Calculated properties

We ran PET-OMAD-S (machine-learned potential) on GaAl3PAs3 [P3m1] and found that its volume of the unit cell (8 atoms) is 177.7 Å³.

We ran DFT-r2SCAN on the calcium yttrium lutetium oxide Ca2YLu3O8 [Cm] and found that its volume of the unit cell (Z = 2) is 381.4 Å³ and its volume per atom is 13.62 Å³.

When the erbium cobalt silicide ErCo3Si2 [Imma] is calculated with DFT-r2SCAN, the volume of the unit cell (Z = 4) is 314.4 Å³.

When Ga6AsP3N2 [P1] is calculated with DFT-PBEsol, the volume of the unit cell is 203.9 Å³ and the number of atoms in the cell is 12.

We ran vdW-DF3-opt1 on Rb2NbSeCl5 [I4mm] and found that its volume of the unit cell is 491.2 Å³ and its number of atoms in the cell is 18.

We ran PET-OMat-S (machine-learned potential) on the Ni-Pt-Fe compound NiPt2Fe [P4/mmm] and found that its volume of the unit cell (Z = 1) is 54.68 Å³.

When the Ni-Cu compound NiCu [P63/mmc] is calculated with SevenNet-l3i5 (machine-learned potential), the volume of the unit cell (Z = 2) is 44.90 Å³.

When Ag2CdGeS2Te2 [Fmm2] is calculated with DFT (LDA), the volume of the unit cell (Z = 4) is 815.0 Å³.

When the copper gallium aluminum oxide Cu2GaAlO4 [P2/m] is calculated with PBE+D3, the volume of the unit cell is 85.68 Å³, the number of atoms in the cell is 8 and the volume per atom is 10.71 Å³.

We ran PET-OMat-S+D3(BJ) (machine-learned potential) on the rubidium potassium manganese fluoride RbKMn2F6 [I-42m] (remark: not the ground state) and found that its volume of the unit cell is 309.2 Å³ and its number of atoms in the cell is 20.

When the sodium aluminum sulfide NaAlS2 [C2/c] is calculated with DFT-PBEsol, the volume of the unit cell is 340.9 Å³ and the number of atoms in the cell is 16.

When the potassium lanthanum ruthenium oxide KLaRu2O6 [P4/mmm] is calculated with DFT-PBEsol (remark: doubtful), the volume of the unit cell (10 atoms) is 119.2 Å³.

When the barium uranium copper oxide Ba2UCuO6 [I4/m] is calculated with DFT-r2SCAN, the volume of the unit cell (Z = 2) is 297.3 Å³.

We ran PBEsol+U on Mg3HgS3Se [Amm2] and found that its volume of the unit cell (16 atoms) is 385.2 Å³.

We ran PET-OMat-S+D3(BJ) (machine-learned potential) on Ga2TeSe [P3m1] and found that its volume of the unit cell is 216.5 Å³ and its number of formula units Z is 2.

When the lithium lanthanum tantalum oxide LiLa2TaO6 [P21/c] is calculated with DFT-HSE06, the volume of the unit cell is 259.1 Å³, the number of atoms in the cell is 20 and the volume per atom is 12.96 Å³.

We ran DFT-r2SCAN on the tantalum sulfide Ta3S5 [P1] and found that its volume of the unit cell (16 atoms) is 290.2 Å³.

We ran PET-OMAD-S+D3(BJ) (machine-learned potential) on K2TeCl6 [Fm-3m] and found that its volume of the unit cell is 957.2 Å³, its number of formula units Z is 4 and its volume per atom is 26.59 Å³.

We ran optB86b-vdW on NbReSe4 [Pmma] and found that its volume of the unit cell is 251.3 Å³ and its number of atoms in the cell is 12.

When the sodium titanium chromium selenide Na2TiCrSe4 [P2/m] is calculated with DFT-PBEsol, the volume of the unit cell (Z = 1) is 164.4 Å³.

When the sodium lithium lanthanum phosphide NaLi2LaP2 [P-3m1] is calculated with DFT-PBEsol, the volume of the unit cell is 111.9 Å³ and the number of formula units Z is 1.

We ran MS0 on the scandium thallium indium telluride Sc3Tl2InTe6 [C2/m] and found that its volume of the unit cell is 753.8 Å³ and its number of formula units Z is 2.

When the La-Cu-Al compound LaCuAl3 [Fmm2] is calculated with DFT-r2SCAN, the volume of the unit cell is 391.9 Å³ and the number of atoms in the cell is 20.

When the terbium iron silicide TbFeSi2 [P21/m] is calculated with DFT-r2SCAN, the volume of the unit cell is 130.6 Å³ and the number of atoms in the cell is 8.

When In3PAs2 [Pm] is calculated with DFT-PBEsol, the volume of the unit cell is 327.1 Å³ and the number of formula units Z is 2.

We ran DFT-PBEsol on VMoSi3Ge [Cm] and found that its volume of the unit cell (12 atoms) is 159.9 Å³ and its volume per atom is 13.32 Å³.

We ran GFN1-xTB (tight binding) on AlP [P42/mnm] and found that its volume of the unit cell (8 atoms) is 180.1 Å³.

When Zn4InSn [F-43m] is calculated with DFT-r2SCAN, the volume of the unit cell is 441.8 Å³ and the number of formula units Z is 4.

When Na5SnSb [R3m] is calculated with DFT-r2SCAN, the volume of the unit cell (hexagonal axes, 21 atoms) is 559.9 Å³.

When anosovite-type Ta3N5 is calculated with PBE0+SOC, the volume of the unit cell (Z = 4) is 406.6 Å³ and the volume per atom is 12.71 Å³.

When B1 CaTe is calculated with DFT (LDA), the volume of the unit cell is 240.9 Å³ and the number of formula units Z is 4.

We ran r²SCAN+rVV10 on the magnesium zinc sulfide Mg4ZnS5 [R-3m] and found that its volume of the unit cell (hexagonal axes) is 515.4 Å³ and its number of atoms in the cell is 30.